{"formula": "In2GeTe4", "sg": "#82", "xc": "r2SCAN+rVV10", "unit cell volume [Å³]": 506.0, "number of atoms in the cell": 14}
{"formula": "Ga3N2P", "sg": "#156", "xc": "SevenNet-0 (machine-learned potential)", "unit cell volume [Å³]": 88.74, "number of atoms in the cell": 6}